| Crystal | Symmetry | Theory | Result |
|---|---|---|---|
| α-SnS | Pnma | rVV10 | volume of the unit cell (8 atoms) 207.7 Å³; volume per atom 25.96 Å³ |
| V3Cu | Cmmm | PET-OMat-S (machine-learned potential) | volume of the unit cell (Z = 2) 104.3 Å³ |
| EuIBr | P3m1 | r2SCAN+rVV10 | volume of the unit cell 117.5 Å³; number of formula units Z 1 |
| SrBe2(PO4)2 | P321 | r2SCAN | volume of the unit cell 155.0 Å³; number of atoms in the cell 13 |